Calculated properties

According to r²SCAN+DMFT on the frontier bands at 600 K, monoclinic Ga4VO8 (C2/m) has an instantaneous on-site magnetic moment along a single axis from dynamical mean-field theory applied to the frontier bands of 1 μB.